DFT results

Crystal; Symmetry; Functional; Result
PdSn₂; Fm3̄m; r2SCAN+rVV10; "unit-cell volume 268.4 Å³; number of atoms in the cell 12"
HfPtS₂Se₂; Imm2; GGA-PBE; unit-cell volume (24 atoms) 554.4 Å³
V₃Ge; Cmcm; r²SCAN; "unit-cell volume 213.3 Å³; number of atoms in the cell 16; volume per atom 13.33 Å³"
perovskite CaTcO₃; -; HSE; "unit-cell volume 230.4 Å³; number of formula units Z 4"
Cs2Au2SeS; Amm2; r²SCAN; "unit-cell volume (12 atoms) 424.9 Å³; volume per atom 35.41 Å³"
Li₂Mg; Fd3̄m; MACE-MPA-0 (machine-learned potential); "unit-cell volume (24 atoms) 477.1 Å³; volume per atom 19.88 Å³"
Ga₃NPAs; Cm; PET-MAD-S 1.6 (machine-learned potential); unit-cell volume (Z = 2) 210.8 Å³
platinum; Fm3̄m; SevenNet-l3i5 (machine-learned potential); unit-cell volume (4 atoms) 62.90 Å³
Tl₃GdO₄; R3̄m; r²SCAN; "unit-cell volume (hexagonal axes) 409.2 Å³; number of formula units Z 3"
AgInGa2; P21/m; r²SCAN; unit-cell volume (Z = 2) 162.8 Å³
Cu2SnSTe2; Imm2; HSE; "unit-cell volume 309.9 Å³; number of atoms in the cell 12; volume per atom 25.82 Å³"
AgLa₂Y; I4̄m2; HISS; "unit-cell volume 252.1 Å³; number of atoms in the cell 8; volume per atom 31.51 Å³"
antiperovskite Cu₄N; Pm3̄m; r²SCAN; unit-cell volume (Z = 1) 56.03 Å³
B1 caesium bromide; -; PET-OMAD-S (machine-learned potential); "unit-cell volume (Z = 4) 371.4 Å³; volume per atom 46.42 Å³"
VWMoMn; F4̄3m; MACE-MPA-0 (machine-learned potential); unit-cell volume (Z = 4) 227.4 Å³
InTaO₂S₂; Cmmm; GGA-PBE; unit-cell volume (12 atoms) 204.3 Å³
Pb₃HgS₂Se₂; R3m; SevenNet-0 (machine-learned potential); "unit-cell volume (hexagonal axes) 659.0 Å³; number of formula units Z 3"
TcN₄Cl₂; C2/m; r2SCAN+rVV10; unit-cell volume (Z = 4) 631.7 Å³
1:2 ordered perovskite barium calcium tantalate; -; GGA-PBEsol; "unit-cell volume 219.0 Å³; number of formula units Z 1; volume per atom 14.60 Å³"
MoWS6; C2/m; HSE; "unit-cell volume 303.8 Å³; number of formula units Z 2"
Pd₃PtGe₄; Pm; SevenNet-l3i5 (machine-learned potential); unit-cell volume (8 atoms) 134.3 Å³
common salt; Cmcm; DFT-LDA; "unit-cell volume 166.8 Å³; number of formula units Z 4"
Ga2Al2Bi3Sb; C2; r²SCAN; "unit-cell volume (16 atoms) 502.3 Å³; volume per atom 31.39 Å³"
Ga5As4P; Imm2; r2SCAN+D3(BJ); "unit-cell volume 438.0 Å³; number of formula units Z 2"
K₃Y₂PuO₆; C2/m; r²SCAN; "unit-cell volume 395.3 Å³; number of atoms in the cell 24; volume per atom 16.47 Å³"
BaSrTl₂I₆; R3; SCAN; "unit-cell volume (hexagonal axes) 1490 Å³; number of formula units Z 3"
MgHg₂SeTe₂; P3m1; GGA-PBE; "unit-cell volume 203.1 Å³; number of atoms in the cell 6"
Pt₄SnGe₃Se₄; P1; HSE; "unit-cell volume 226.8 Å³; number of formula units Z 1"
TaVC; P3m1; PET-OMat-S (machine-learned potential); "unit-cell volume 37.40 Å³; number of atoms in the cell 3"
Ga3AlP4; Pmm2; PET-MAD-S 1.6 (machine-learned potential); unit-cell volume (8 atoms) 162.5 Å³
Sr2SnS3F2; Pnma; RPBE; "unit-cell volume (Z = 4) 732.8 Å³; volume per atom 22.90 Å³"
KLiBi₂O₆; R32; AM05; "unit-cell volume (hexagonal axes) 411.5 Å³; number of atoms in the cell 30"